compound; space group; theory; enthalpy of formation [eV per atom]
VZn13; C2/m; r2SCAN meta-GGA; -0.01
Li2AtBr; P3m1; r²SCAN+rVV10; -1.41